formula; symmetry; functional; result
RuPdGa2; Fm-3m, No. 225; r2SCAN; "average QTAIM charge of Ru -0.60 e; average QTAIM charge of Pd -0.57 e; average QTAIM charge of Ga 0.59 e"
Mg2Al2Se3S2; P-3m1, No. 164; r2SCAN+rVV10; "energy of exfoliation 14.9 meV/Å²; E_exf 21 meV atom⁻¹; ionisation energy I of the free-standing layer 5.07 eV; single-layer electron affinity 2.95 eV"